According to r2SCAN, V64GeSi31C32 (P-6m2, hexagonal) has a volume of the conventional unit cell (128 atoms) of 1432 Å³.
At the optB88-vdW level, bismoclite (bismuthyl chloride) shows a volume of the conventional unit cell of 114.5 Å³ and a number of atoms in the cell of 6.
At the r2SCAN+rVV10 level, PbSnNb2S4 (P3m1, trigonal) shows a volume of the conventional unit cell of 341.4 Å³, a number of formula units Z of 2 and a volume per atom of 21.34 Å³.
According to LDA, ReFe2Si3 (Cmmm, orthorhombic) has a volume of the conventional unit cell of 164.0 Å³, a number of formula units Z of 2 and a volume per atom of 13.67 Å³.
According to revTPSS, CaSiTeO6 (P312) has a volume of the conventional unit cell of 108.1 Å³ and a number of formula units Z of 1.
According to PBEsol, Ru8Si (I4/mmm, tetragonal) has a volume of the conventional unit cell of 239.6 Å³ and a number of formula units Z of 2.
At the r2SCAN level, TbCd2 (P6/mmm, hexagonal) shows a volume of the conventional unit cell (3 atoms) of 72.87 Å³ and a volume per atom of 24.29 Å³.
At the PET-OMat-S+D3(BJ) (machine-learned potential) level, HfMoO5 (Pm, monoclinic) shows a volume of the conventional unit cell (Z = 1) of 95.11 Å³.
According to r2SCAN+U, Lu2NiO5 (C2/m, monoclinic) has a volume of the conventional unit cell (32 atoms) of 376.3 Å³.
At the r2SCAN+rVV10 level, Cs2NaTl3I6 (C2/m, monoclinic) shows a volume of the conventional unit cell (24 atoms) of 1081 Å³.
According to r2SCAN, PtHg4 (Im-3m) has a volume of the conventional unit cell of 250.5 Å³ and a number of atoms in the cell of 10.
At the PBEsol level, rock-salt europium(II) oxide shows a volume of the conventional unit cell of 122.6 Å³, a number of atoms in the cell of 8 and a volume per atom of 15.32 Å³.
At the HSE06 level, Cu2CdSiTe4 (Fmm2, orthorhombic) shows a volume of the conventional unit cell of 903.6 Å³ and a number of formula units Z of 4.
At the HSE06 level, K3NbO2SeS (Cm) shows a volume of the conventional unit cell of 465.8 Å³ and a number of atoms in the cell of 16.
According to r2SCAN+rVV10, SrBe3O4 (P-62c, hexagonal) has a volume of the conventional unit cell (16 atoms) of 161.4 Å³.
According to revTPSS, cubic cadmium(II) sulfide (F-43m, cubic) has a volume of the conventional unit cell (Z = 4) of 205.1 Å³.
According to SCAN+rVV10, CdB2ZrS3O3 (P1, triclinic) has a volume of the conventional unit cell (10 atoms) of 166.5 Å³.
At the MACE-MPA-0 (machine-learned potential) level, lanthanum lutetium oxide (LaLuO3) (P21/m, monoclinic) shows a volume of the conventional unit cell of 146.2 Å³, a number of atoms in the cell of 10 and a volume per atom of 14.62 Å³.
At the PBE level, HfFe4Si2 (P42/mnm, tetragonal) shows a volume of the conventional unit cell (Z = 2) of 175.6 Å³ and a volume per atom of 12.54 Å³.
At the PBEsol level, Hf3Zr2N5 (C2/m, monoclinic) shows a volume of the conventional unit cell of 230.4 Å³ and a number of formula units Z of 2.
According to MACE-MPA-0 (machine-learned potential), Mg2TaN3 (C2/c) has a volume of the conventional unit cell of 298.4 Å³ and a number of atoms in the cell of 24.
According to r2SCAN+rVV10, ZnWF6 (R-3, rhombohedral) has a volume of the conventional unit cell (hexagonal axes) of 296.7 Å³ and a number of formula units Z of 3.
According to PET-OMat-S (machine-learned potential), ReFe2Si (Fm-3m) has a volume of the conventional unit cell (16 atoms) of 192.7 Å³.
According to r2SCAN, Y3Pd2Ga4 (C2/m, monoclinic) has a volume of the conventional unit cell (Z = 2) of 366.8 Å³.
According to PET-OMAD-S (machine-learned potential), Tl2InSbS4 (I-42m) has a volume of the conventional unit cell of 430.2 Å³ and a number of atoms in the cell of 16.
According to EAM (force field), MgZrCo2 (Fm-3m, cubic) has a volume of the conventional unit cell (Z = 4) of 256.6 Å³.
According to r2SCAN+rVV10, Ba4In8Ge15 (R3, rhombohedral) has a volume of the conventional unit cell (hexagonal axes, Z = 6) of 4254 Å³.
According to r2SCAN, Mn3Cu13 (Im-3m) has a volume of the conventional unit cell (32 atoms) of 388.5 Å³.
According to r2SCAN+U, MgMnO4 (C2221, orthorhombic) has a volume of the conventional unit cell of 285.8 Å³ and a number of atoms in the cell of 24.
According to r2SCAN, CaRu2As2 (I4/mmm, tetragonal) has a volume of the conventional unit cell of 181.0 Å³, a number of formula units Z of 2 and a volume per atom of 18.10 Å³.
According to r2SCAN+rVV10, Tl2HgSiSe4 (I-42m) has a volume of the conventional unit cell of 428.3 Å³ and a number of formula units Z of 2.
At the r2SCAN+rVV10 level, TiTa6Mo5 (P4/mmm, tetragonal) shows a volume of the conventional unit cell of 199.0 Å³ and a number of atoms in the cell of 12.